Crystal; Space group; Method; Remark; Net moment [μB/formula unit]
platinum diselenide; Fd-3m, #227; r²SCAN; -; 0.00
NiPtF6; R-3, #148; r²SCAN; -; 2.0
BaCoPdSb2; P4/nmm; r²SCAN; -; 0.00
BaSeF6; P1, #1; r²SCAN; -; 0.00
SmCoGe; P4/nmm, #129; GGA-PBEsol; other calculations of this phase find no net moment; 6.10
Co4MnNi3B4; Amm2, #38; GGA-PBEsol; another spin order may be lower; 5.90
Na2Cu2NpSe4; C2/m, #12; r²SCAN; -; 0.00
CuCoPtPd; Pmmm, #47; r²SCAN-L; another spin order may be lower; 2.64